When tetragonal ordered ScTiSb<sub>0.5</sub>As<sub>0.5</sub>(103) (No. 107) (terminated by As over ScTi) is calculated with DFT (r2SCAN), the vacuum work function is 3.93 eV.
When the (0001) surface of La2Ni2GeSi (P-6m2) (ending in half a plane of La over NiGe) is calculated with DFT (r2SCAN), the vacuum work function is 1.70 eV.
When the (110) surface of CoPtNi2Al2 (P4mm) (6.0 Å film) is calculated with hybrid DFT (HSE06) (remark: doubtful), the vacuum work function is 4.78 eV.
When tetragonal CaPd<sub>2</sub>Ge<sub>2</sub>(103) (No. 139) is calculated with DFT (r2SCAN), the vacuum work function is 3.99 eV.
When cubic BaOsO<sub>3</sub>(100) (No. 221) (terminated by BaO over OsO<sub>2</sub>) is calculated with DFT (r2SCAN), the vacuum work function is 1.11 eV.
When cubic Y<sub>2</sub>RuAl(210) (No. 225) is calculated with DFT (r2SCAN), the vacuum work function is 3.05 eV.
When cubic SrCoO<sub>3</sub>(210) (terminated by O (out of CoO<sub>2</sub>) over Sr (out of SrO) and CoO<sub>2</sub>) is calculated with DFT (r2SCAN), the vacuum work function is 4.68 eV.
We ran DFT (r2SCAN) on orthorhombic Ba<sub>7</sub>Ge<sub>6</sub>(121) (No. 62) (terminated by a half layer of Ba<sub>4</sub>Ge<sub>4</sub> over Ba<sub>3</sub>Ge) and found that its vacuum work function is 2.14 eV.
We ran DFT (PBEsol) on orthorhombic RuNi<sub>5</sub>(010) (No. 59) (thickness t = 3.7 Å) and found that its vacuum work function is 4.76 eV.
We ran DFT (r2SCAN) on the (041) surface of NiAuF (Cmc21) (ending in half a plane of Ni over AuF) and found that its vacuum work function is 4.72 eV.
We ran DFT (r2SCAN) on the (110) surface of ZrNi4Ag (F-43m) (ending in ZrNi2Ag over 2 Ni) and found that its vacuum work function is 4.08 eV.
We ran DFT (PBEsol) on the (101) surface of Mg2TiAu3 (P4/mmm) (12.0 Å film) and found that its vacuum work function is 4.04 eV.
We ran DFT (r2SCAN) on B2 FeCo(100) (No. 221) (terminated by Fe over Co) and found that its vacuum work function is 3.84 eV.
When orthorhombic Ba<sub>2</sub>PdO<sub>2</sub>N(001) (No. 71) is calculated with DFT (r2SCAN), the vacuum work function is 1.89 eV.
When tetragonal V<sub>4</sub>MoFe(001) (No. 123) (terminated by V over V and Fe) is calculated with DFT (r2SCAN), the vacuum work function is 3.38 eV.
We ran DFT (r2SCAN) on the (110) surface of TaVRe2 (Fm-3m) and found that its vacuum work function is 4.83 eV.
When tetragonal Ba<sub>2</sub>PdGa<sub>10</sub>(101) (No. 139) (terminated by a half layer of Ba over Ga and Ga) is calculated with DFT (r2SCAN), the vacuum work function is 3.53 eV.
When tetragonal MgFeIr<sub>4</sub>Ga<sub>2</sub>(001) (No. 123) (terminated by MgGa over 2 Ir) is calculated with DFT (r2SCAN), the vacuum work function is 2.87 eV.
When orthorhombic Y<sub>3</sub>Cu<sub>11</sub>(013) (No. 71) is calculated with DFT (r2SCAN), the vacuum work function is 3.39 eV.
When tetragonal Nb<sub>5</sub>Pd<sub>4</sub>P<sub>4</sub>(110) (No. 87) (terminated by Pd over NbP) is calculated with DFT (r2SCAN), the vacuum work function is 4.12 eV.
We ran DFT (r2SCAN) on the (109) surface of Y7Zn2H10 (I4/mmm) and found that its vacuum work function is 3.14 eV.
We ran DFT (r2SCAN) on orthorhombic BaHf<sub>2</sub>F<sub>11</sub>(001) (No. 72) (terminated by a half layer of F over 2 F and Hf<sub>2</sub>F<sub>3</sub>) (remark: The work function lies outside the usual range, so it may be wrong) and found that its vacuum work function is 10.62 eV.
When orthorhombic MgRhSi<sub>2</sub>(010) (No. 63) (thickness t = 13.4 Å) is calculated with r2SCAN+D3(BJ)-ATM, the vacuum work function is 3.69 eV.
We ran DFT (r2SCAN) on the (101) surface of La14MgIn (P4/mmm) (ending in La7Mg over La7In) and found that its vacuum work function is 3.14 eV.
We ran DFT (r2SCAN) on orthorhombic SrSc<sub>3</sub>O<sub>5</sub>(130) (No. 63) and found that its vacuum work function is 2.31 eV.
We ran r2SCAN+rVV10 on the (0001) surface of Sr3Pt2 (R-3) and found that its vacuum work function is 2.56 eV.
When rhombohedral Au<sub>6</sub>Zn<sub>8</sub>Sn(11-23) (No. 148) is calculated with DFT (r2SCAN), the vacuum work function is 4.37 eV.
We ran DFT (r2SCAN) on L21 Cu<sub>2</sub>TiIn(111) and found that its vacuum work function is 4.59 eV.
We ran DFT (r2SCAN) on tetragonal Au<sub>2</sub>Be(101) (No. 139) (terminated by a half layer of Be over Au) and found that its vacuum work function is 4.60 eV.
When orthorhombic Re<sub>2</sub>RhB(021) (No. 63) is calculated with DFT (r2SCAN), the vacuum work function is 5.00 eV.
We ran DFT (r2SCAN) on the (010) surface of MnSi4P4 (P1) (ending in P over Si) and found that its vacuum work function is 4.88 eV.
We ran DFT (r2SCAN) on the (100) surface of rock-salt ThC (Fm-3m) (ending in ThC over ThC) and found that its vacuum work function is 2.86 eV.